Computed values

r2SCAN+U gives FeAm2SbO7 (Imma) an energy above hull of 0.0 meV/atom, a density of 9.12 g/cm³ and a formation energy with spin-orbit coupling of -2.540 eV/atom.